Calculated properties

crystal & symmetry & method & result \\
\hline
ThTl$_2$F$_6$ & No. 189 & HSE06 & theoretical least direct gap 4.77 eV; theoretical band gap with spin-orbit coupling 4.61 eV; theoretical least direct gap with spin-orbit coupling 4.61 eV \\
V$_2$CeO$_5$ & No. 63 & HSE06 & theoretical least direct gap 0.72 eV \\